Simulation summary

Compound & Space group & Method & E_above_hull [meV atom⁻¹] & Cohesive energy (E_coh) [eV atom⁻¹] & Density of states at the Fermi energy [per eV per atom] & Unenhanced Sommerfeld coefficient γ [mJ/(mol K²)] & ρ_calc [g cm⁻³] \\
\hline
CrPdV & P4/nmm, #129 & DFT-r2SCAN & 66 & 4.19 & 0.50 & 3.57 & 8.33 \\